Calculated properties

| compound | symmetry | system | method | remark | result |
|---|---|---|---|---|---|
| Y2CuGa | - | thin film exposing the (110) face, about 7 Å thick | DFT-LDA | - | computed E_gap 0.00 eV |
| LiCuMg11Zn15Te27 | R3m | - | r²SCAN | - | net spin moment 0.00 μ_B/atom |
| TlMnO3 | C2/c | - | r2SCAN+U | - | electron density-of-states effective mass 0.44 m0; N_c at 300 K 7.2e+18 cm⁻³; CB1–CB2 separation within the CBM spin channel 0.92 eV; hole effective mass m_p* 1.7 m0; density of states effective mass of holes 4.0 m0; valence band effective density of states N_v at 300 K 2e+20 cm⁻³ |
| MgPb2S3 | P3m1 | - | PET-OMAD-S (machine-learned potential) | - | lowest zone-centre optic mode frequency (negative when imaginary) -40.50 cm^-1 |
| Rh2Cu3 | R-3m | +1.5% biaxial strain in the (0001) plane, other dimensions held | PET-MAD-S 1.6 (machine-learned potential) | - | lowest zone-centre optic mode frequency (negative when imaginary) 71.65 cm^-1 |
| P4/mmm TaRu(101) on F-43m CdSe(110) | - | - | r2SCAN+rVV10 | this method failed a lab check: work of separation | W_sep 1.83 J m-2 |
| LuHPo | P-6m2 | - | r2SCAN shifted to the HSE06 gap + spin-orbit coupling | - | computed E_onset − E_g 0.37 eV; direct absorption onset at α = 10 μm⁻¹ 2.49 eV; direct absorption coefficient at 589 nm 5.2 per μm; ideal solar cell efficiency for a 0.5 μm thick absorber with direct absorption only 21.1 % |
| Ge5Si2C7 | R3m | - | r2SCAN+rVV10 | - | D(E) averaged from about 0.4 eV below to about 0.4 eV above E_F 0.162 states/eV per atom |
| largely disordered AuCr on amorphous Al2O3 | - | - | r²SCAN | a learned potential made the glass; this method failed its lab check | effective gate work function φ_m,eff 4.427 eV |
| Ir5PdAl6 | Cmmm | - | r²SCAN | - | mean net atomic charge of Ir from Bader analysis -2.41 e; mean net atomic charge of Pd from Bader analysis -1.40 e; mean net atomic charge of Al from Bader analysis 2.24 e |
| Ti8PdAu3 | P4/mmm | - | r²SCAN | - | interband part of Im ε(ω) at a photon energy of 0.5 eV 45; interband part of Im ε(ω) at a photon energy of 0.75 eV 42; interband part of Im ε(ω) at a photon energy of 1 eV 31; interband part of Im ε(ω) at a photon energy of 1.25 eV 31; interband part of Im ε(ω) at a photon energy of 1.5 eV 38; interband part of Im ε(ω) at a photon energy of 2 eV 26 |
| La2MnAgC | P4/mmm | - | r²SCAN | - | maximum ρλ over the transport axes 38.2 ×10⁻¹⁶ Ω m² |
| Li2MgTiO4 | Pc | - | r²SCAN | - | formation energy from the elements -2.85 eV/atom |
| Ru3Zn | P-6m2 | +2% biaxial strain in the (10-10) plane | GGA-PBEsol | without LO-TO splitting | highest-frequency Γ mode without LO–TO splitting 262 cm^-1 |
| ZrMnPt2 | P4/mmm | - | GGA-PBEsol | - | lowest zone-centre optic mode frequency (negative when imaginary) 97.25 cm^-1 |
| SrCu2AlSe4 | I-42m | - | r²SCAN | - | computed E_gap 0.00 eV |